DFT results

1. CeNdO2Br2 (P4mm): r²SCAN+rVV10 minimum Ce–O interatomic distance 2.35 Å, minimum Nd–O interatomic distance 2.36 Å, minimum Nd–Br interatomic distance 3.24 Å, minimum Ce–Br interatomic distance 3.26 Å
2. Cl$_8$In$_2$SnU (P-1): r²SCAN+rVV10 minimum U–Cl interatomic distance 2.57 Å, minimum Sn–Cl interatomic distance 2.77 Å, minimum In–Cl interatomic distance 2.83 Å